Calculated properties

With r²SCAN, we obtain for strontium azide (space group I4₁/amd) a volume of 15.6 Å³ per atom.
Calculations on rutile tin dioxide (space group P4₂/mnm) ((001) in-plane biaxial strain of -0.8%) with HSE06@PBE yield a computed minimum direct band gap of 2.779 eV. In experiments on unstrained SnO2 (P42/mnm), the band gap is 3.6 eV (bulk).
With r²SCAN+rVV10, we obtain for Ir₂BiAsS₂ (space group P2₁) a modulus of elasticity in shear of 96 GPa and an elastic modulus of 240 GPa.
With r²SCAN, we obtain for NiLaH₆ (space group R-3m) a volume of 9.0 Å³ per atom.
With HSE06@PBE, we obtain for a free-standing 2D crystal of GaIn₅Se₃Te₂S (remark: doubtful) an ionization potential (IP) of 6.05 eV.
With GGA-PBE, we obtain for SnPdAu₂ (space group P-6m2) a volume of 21.6 Å³ per atom.
Calculations on Mn₂NiO₅ (space group P-1) with GGA-PBE yield a maximum magnetic moment on an individual atom of 2.31 μ_B, a net magnetization of 0.15 T, an absolute spin polarisation at the Fermi level of 25 % and a FM stabilisation energy against the most favourable competing order of -110.5 meV per magnetic atom.
Calculations on AlB2-type vanadium diboride with GGA-PBEsol yield a bulk modulus B of 300 GPa. In experiments on it, the bulk modulus is 286 GPa.
Calculations on Li₂GeN₂ (space group P-3m1) with r²SCAN yield a mass density of 4.40 g/cm³.
Calculations on germanium carbide (space group R-3m) with GGA-PBEsol yield a computed band-gap energy of 0.42 eV.
Calculations on Ni₂K₂Te₂F (space group I4/mmm) with r²SCAN+rVV10 (remark: the magnetic order is undecided) yield a maximum magnetic moment on an individual atom of 1.22 μ_B, a net magnetization of 0.00 T, an absolute spin polarisation at the Fermi level of 0.0 % and a FM stabilisation energy against the most favourable competing order of -1 meV per magnetic atom.
Calculations on PN2H (space group P212121) with HSE06 yield a computed band-gap energy of 6.28 eV.
With r²SCAN+U, we obtain for AlFeCoO₄ (space group Imma) a mass density of 4.81 g/cm³ and an E_compound − E_competing phases of 19 meV per atom.
With r²SCAN+U+rVV10, we obtain for MoVCsCl₆ (space group P3m1) an E_form of -1.65 eV/atom.
With r²SCAN+U+rVV10, we obtain for WMoBr6 (space group P-31m) a mass density of 5.29 g/cm³ and an E_compound − E_competing phases of 15 meV per atom.
Calculations on Li2CN2 (space group I4/mmm) (-1.5% biaxial strain in the (001) plane) with HSE06 yield a computed minimum direct band gap of 4.982 eV.
With G0W0 from r²SCAN (with r²SCAN's spin-orbit coupling added), we obtain for calcium tungstate (space group I4₁/a) a computed Eg^dir (G0W0+SOC) of 6.46 eV and a computed minimum direct gap minus fundamental gap from G0W0 with spin-orbit coupling of 0.00 eV.
With PET-OMAD-S (machine-learned potential), we obtain for InBNSb (space group R3m) an E_form of 0.05 eV/atom.
With r²SCAN, we obtain for Ga₂AgTi (space group P-6m2) a lowest ω_opt(Γ) (< 0 if imaginary) of 77.69 cm^-1, a basal-plane resistivity due to electron-phonon scattering at 300 K of 27.84 uOhm cm, an e-ph resistivity at 300 K (I ∥ c) of 74.81 uOhm cm and an electron-phonon coupling strength λ of 0.558.
Calculations on Al₂LuLaO₆ (space group P2₁/c) with SevenNet-l3i5 (machine-learned potential) yield a lowest ω_opt(Γ) (< 0 if imaginary) of -89.58 cm^-1.
With GGA-PBEsol, we obtain for Ru₂YSiC (space group Cmcm) a volume of 14.7 Å³ per atom.
With r²SCAN+D3(BJ), we obtain for Ga₂In₂SSe₃ (space group P3m1) ((0001) in-plane biaxial strain of +1%) a computed band-gap energy of 0.59 eV.
Calculations on Ni2In-type InCu₂ with r²SCAN yield a magnetization M of 0.00 μB/atom.
With GGA-PBEsol, we obtain for hcp zinc (space group P6₃/mmc) a basal-plane resistivity due to electron-phonon scattering at 300 K of 5.353 uOhm cm, an e-ph resistivity at 300 K (I ∥ c) of 4.810 uOhm cm, an electron-phonon coupling strength λ of 0.343 and a mean free path of electrons at 300 K of 19.98 nm. When it is measured, the resistivity is 5.83 μΩ cm (hcp, in the basal plane, 298 K), the resistivity is 6.1 μΩ cm (single crystal, along c) and the electron–phonon coupling constant is 0.38 (by McMillan's formula, from measured Tc with mu* = 0.13).
With r²SCAN+U, we obtain for CoRbO₂ (space group Pbca) a volume of 16.3 Å³ per atom.
Calculations on Heusler ScPd2Al (space group Fm-3m) with LDA (remark: without LO-TO splitting) yield an ω_max(Γ) of 277 cm^-1.
Calculations on Ga₆CaSr (space group Imm2) with r²SCAN+rVV10 yield a magnetization M of 0.00 μB/atom.
Calculations on Co₃SrB₂ (space group P6/mmm) with r²SCAN yield a magnetization M of 0.00 μB/atom.
Calculations on LiNaO₂ (space group P6₃/mmc) with r²SCAN yield a mass density of 2.54 g/cm³ and an E_compound − E_competing phases of -30 meV per atom.
Calculations on SrAlSbTe4 (space group P-1) with r²SCAN yield a magnetization M of 0.00 μB/atom.
With r²SCAN, we obtain for Hg₄K (space group Cmcm) a magnetization M of 0.00 μB/atom.
Calculations on LiCa2AuP2 (space group Pnma) with r²SCAN yield a clamped-ion dielectric permittivity ε(∞) of 10.25, a frequency of the lowest Γ-point optical mode of 42 cm^-1 and a frequency of the highest optical mode at the Γ point (LO–TO splitting included) of 509 cm^-1.